- L12 Ni3Fe: DFT (PBEsol) volume of the unit cell (4 atoms) 42.68 Å³
- fluorite-type MgF2 (No. 225): PET-OMat-S (machine-learned potential) cell volume (12 atoms) 124.9 Å³
- Cu2GaBS4 (No. 82): r2SCAN+rVV10 unit cell volume 257.4 Å³, number of atoms in the cell 16
- Pt2NbGe2 (I4/mmm): PET-OMat-S (machine-learned potential) cell volume V (10 atoms) 169.8 Å³
- Li5Ni2Sc2RuO10 (C2): r2SCAN+U volume of the conventional unit cell 369.6 Å³, number of formula units Z 2
- AgMgInSe3 (No. 20): DFT (r2SCAN) unit cell volume (24 atoms) 658.3 Å³, volume per atom 27.43 Å³
- Hf3Ge2 (P4/mbm): DFT (PBE) conventional cell volume (Z = 2) 190.5 Å³
- K3VSe4 (I-43m): DFT (PBE) unit cell volume 519.2 Å³, number of atoms in the cell 16
- ZnS (No. 186): Stillinger-Weber (force field) conventional cell volume 553.0 Å³, number of formula units Z 14
- BaCdHf2Se6 (No. 162): r2SCAN+rVV10 conventional cell volume (10 atoms) 294.7 Å³, volume per atom 29.47 Å³
- In3Ga3SSe5 (No. 8): r2SCAN+D3(BJ) unit cell volume (Z = 2) 640.2 Å³
- PtAg (No. 166): PET-OMAD-S (machine-learned potential) cell volume V (hexagonal axes) 187.5 Å³, number of atoms in the cell 12